formula & symmetry & functional & average Ag-site bond length (3 nearest neighbors) [Å] \\
\hline
CsRb$_3$Tl$_2$Ag$_2$Te$_4$ & Pm, monoclinic & HSE & 2.800 \\